crystal & symmetry & case & method & remark & result \\
\hline
CaGe$_2$O$_7$Pu & C2 & - & r2SCAN+U & - & field gradient Vzz (Ca) 4.21 ×10²¹ V/m²; field gradient's asymmetry (Ca) 0.39; quadrupole coupling size (Ca) 4.15 MHz; highest NQR line (Ca) 0.876 MHz; field gradient Vzz (Ge) 5.49 ×10²¹ V/m²; field gradient's asymmetry (Ge) 0.30 \\
lanthanum manganese osmium oxide La$_5$MnOs$_3$O$_{16}$ & P$\bar{1}$ & (112) slab, terminated by a half-occupied layer of O over O & r2SCAN+U & - & moment within spheres of topmost atoms (Os) 0.64 μB; moment within spheres of topmost atoms (Mn) 4.01 μB \\
2H-Te$_2$W & - & uniaxial [0001] strain of +1% & rev-vdW-DF2 & - & lowest optical phonon at the zone centre (negative if imaginary) 21.10 cm⁻¹; mean lattice thermal conductivity at 300 K 15.36 W/(m K); lattice thermal conductivity across the c axis at 300 K 22.08 W/(m K); lattice thermal conductivity along the c axis at 300 K 1.911 W/(m K); mean lattice thermal conductivity at 300 K with a single isotope of each element 15.80 W/(m K) \\
lithium thallium technetium oxide LiTlTc$_2$O$_8$ & C2/m & - & r²SCAN & - & mean Bader basin volume (Li) 3.1 Å³; mean Bader basin volume (Tl) 29.2 Å³; mean Bader basin volume (Tc) 11.2 Å³; mean Bader basin volume (O) 17.5 Å³ \\
intermetallic Pd$_2$SnBi$_2$ & P2$_1$/m & - & r2SCAN+rVV10 & - & formation energy -0.33 eV per atom \\
Gd2Ta2O7Cl2 & C2/m & - & r²SCAN & - & largest spin moment within a sphere 6.88 μB \\
MgSc2HfO6 & R3 & - & r²SCAN & - & highest polar longitudinal frequency 726 cm-1 \\
beta-Ba$_3$Ge$_4$ & - & - & r²SCAN & - & mean Bader charge (Ba) 1.23 e; mean Bader charge (Ge) -0.92 e \\
Nb2B3 & Cmcm & (111) surface & r²SCAN & - & surface energy 2.69 J/m² \\
INbO$_2$ & Pnma & - & r2SCAN + spin-orbit coupling & The undoped crystal's own electrons and holes change the coefficient by 10 μV/K or more up to 10¹⁸ per cm³ at 900 K, and the second set's often at heavier doping and lower temperature too. Those values hang on the gap, and on giving electrons and holes the same relaxation time. r2SCAN usually makes a gap too narrow. HSE06 gives these bands a gap of 1.67 eV & undoped carriers of each sign (600 K) 3.2e+15 per cm³; undoped carriers of each sign (900 K) 2.6e+17 per cm³ \\
CaAg2O4 & I41/a & interstitial Ca, in equilibrium with the phases into which the crystal would decompose & r2SCAN with HSE06 band edges & further charges may be stable & formation energy with Fermi level in mid gap 3.77 eV \\
AgNO3 & R3c & - & BSE on r2SCAN & - & linear dichroism of the N K edge 20.55 Mb; depth of the N K edge's first peak under the conduction band by the Bethe-Salpeter equation 4.4 eV \\
Ti2Cu2GeSiSb2 & P-4m2 & - & PBEsol & without LO-TO splitting & highest zone-center phonon frequency 298 cm⁻¹ \\
barium osmium fluoride BaOsF$_6$ & R$\bar{3}$m & at p = 2.5 GPa & HSE06 & - & lattice constant a 7.467 Å; lattice constant c 7.186 Å; density 6.338 g/cm³; mean distance to the nearest neighbour 2.039 Å; shortest distance from Ba to its first shell of neighbours 2.768 Å; longest distance from Ba to its first shell of neighbours 2.877 Å \\
intermetallic Sc$_2$HfZn$_3$ & P4/mmm & - & r²SCAN & - & formation energy -0.34 eV per atom \\
Sr2MgTeO6 & I4/m & - & r²SCAN & - & volume 12.4 Å³ per atom \\